Calculated properties

| Crystal | Symmetry | Theory | Single-crystal elastic constant C24 [GPa] | Single-crystal elastic constant C25 [GPa] | Single-crystal elastic constant C26 [GPa] | Single-crystal elastic constant C34 [GPa] | Single-crystal elastic constant C35 [GPa] | Single-crystal elastic constant C36 [GPa] |
|---|---|---|---|---|---|---|---|---|
| C15H16O4S | P-1, no. 2 | r²SCAN+rVV10 | -0.3 | 1.9 | -2.1 | -2.3 | 0.8 | -2.1 |